{"compound": "Sn2Ge3", "space_group": "R-3m", "method": "PBE", "volume of the conventional unit cell (hexagonal axes) [Å³]": 863.5, "number of atoms in the cell": 30, "volume per atom [Å³]": 28.78}
{"compound": "Mg2Ru2SiB", "space_group": "F222, no. 22", "method": "r2SCAN", "unit cell volume (48 atoms) [Å³]": 712.3}